Crystal  Symmetry  Theory  Remark  Result
L12 Cu3Ag  Pm-3m  BLYP  -  unit cell volume (4 atoms) 57.44 Å³; volume per atom 14.36 Å³
Ta2MoN  P21/m, No. 11  r2SCAN  -  unit cell volume 1007 Å³; number of formula units Z 18
Li2BeOF2  R3m  r2SCAN  -  unit cell volume (hexagonal axes, Z = 6) 269.6 Å³
anatase TiO2  I41/amd  PET-OMAD-S (machine-learned potential)  -  unit cell volume 135.6 Å³; number of atoms in the cell 12
LaCuOSe  P4/nmm, No. 129  PET-OMAD-S+D3(BJ) (machine-learned potential)  doubtful: it relaxed to a cell whose proportions differ from the given one's by over 8%  unit cell volume 132.3 Å³; number of formula units Z 2; volume per atom 16.54 Å³
W2Ge3  C2/m, No. 12  PET-OMAD-S (machine-learned potential)  -  unit cell volume (20 atoms) 333.9 Å³; volume per atom 16.70 Å³
MgY3N  Pm-3m, No. 221  TM  -  unit cell volume 114.7 Å³; number of atoms in the cell 5; volume per atom 22.93 Å³
YSc2InN4  Pmmm, No. 47  LDA  -  unit cell volume (8 atoms) 96.67 Å³
Ba2P2S6  P-3m1  r2SCAN+rVV10  -  unit cell volume (Z = 1) 240.6 Å³; volume per atom 24.06 Å³
ScAl2Si2  P-3m1, No. 164  LAK  -  unit cell volume 92.88 Å³; number of atoms in the cell 5
La3CoGa5  P-62m  r2SCAN  -  unit cell volume (Z = 1) 198.0 Å³
B2 VRu  -  PBEsol  -  unit cell volume (Z = 1) 26.21 Å³; volume per atom 13.11 Å³
wurtzite BeO  P63mc  PBEsol  -  unit cell volume (Z = 2) 27.33 Å³; volume per atom 6.833 Å³
NbTeI  R3m, No. 160  r2SCAN+rVV10  -  unit cell volume (hexagonal axes) 1049 Å³; number of formula units Z 12
In4AsPN2  P-42m, No. 111  PET-MAD-S 1.6 (machine-learned potential)  -  unit cell volume (Z = 1) 165.9 Å³; volume per atom 20.74 Å³
Sr2Ca  I4/mmm  MACE-MPA-0 (machine-learned potential)  -  unit cell volume 303.4 Å³; number of atoms in the cell 6
TiWMn  I4mm, No. 107  SCAN  -  unit cell volume 83.58 Å³; number of formula units Z 2; volume per atom 13.93 Å³
LaYOsMg  F-43m  PET-MAD-S 1.6 (machine-learned potential)  -  unit cell volume (Z = 4) 375.9 Å³
TiCu3  Pmmn  PET-OMAD-S (machine-learned potential)  -  unit cell volume 99.34 Å³; number of atoms in the cell 8
LiAl(SO4)2  P-4, No. 81  r2SCAN  -  unit cell volume (Z = 1) 175.6 Å³
Zr2Si  I4/mmm  r2SCAN+SOC  -  unit cell volume (Z = 4) 234.0 Å³
HfCoNiSi2  I-4m2, No. 119  PBE  -  unit cell volume (Z = 2) 135.8 Å³
Cd4SSeTe2  P3m1, No. 156  MACE-MPA-0 (machine-learned potential)  -  unit cell volume 260.3 Å³; number of formula units Z 1; volume per atom 32.53 Å³
CaPdAlSi  R3m, No. 160  PET-OMat-S (machine-learned potential)  -  unit cell volume (hexagonal axes) 248.4 Å³; number of formula units Z 3
TaHfCo3Ga  P-6m2, No. 187  PBE  -  unit cell volume 165.4 Å³; number of formula units Z 2
B1 CsI  -  SevenNet-0+D3(BJ) (machine-learned potential)  -  unit cell volume 454.1 Å³; number of formula units Z 4; volume per atom 56.76 Å³
H5P3O10  P1  r2SCAN+rVV10  -  unit cell volume (Z = 1) 178.6 Å³
Ba2CuO3  Immm, No. 71  r2SCAN  -  unit cell volume 204.2 Å³; number of atoms in the cell 12
MoAsBr  P-6m2, No. 187  rev-vdW-DF2  -  unit cell volume 119.3 Å³; number of formula units Z 2
B3P2Sb  P3m1  PET-OMAD-S (machine-learned potential)  -  unit cell volume 162.5 Å³; number of formula units Z 2; volume per atom 13.54 Å³
Ta3CuZn2  P4/mmm, No. 123  PET-OMat-S (machine-learned potential)  -  unit cell volume 94.55 Å³; number of formula units Z 1
CsCeHg2Br8  P-1, No. 2  r2SCAN+rVV10  -  unit cell volume 433.2 Å³; number of formula units Z 1